{"formula": "Sb2S3", "sg": "P21/c", "xc": "r2SCAN+rVV10", "elastic constant (C44) [GPa]": 11.4, "elastic constant (C55) [GPa]": 23.5, "elastic constant (C66) [GPa]": 8.3, "elastic constant (C15) [GPa]": -0.1, "elastic constant (C25) [GPa]": 1.0, "elastic constant (C35) [GPa]": -0.1}
{"formula": "LuCuO2", "sg": "R-3m", "case": "600 K", "xc": "r2SCAN meta-GGA", "lattice thermal conductivity (a) [W/(m K)]": 7.9, "lattice thermal conductivity (b) [W/(m K)]": 7.9, "lattice thermal conductivity (c) [W/(m K)]": 9.1}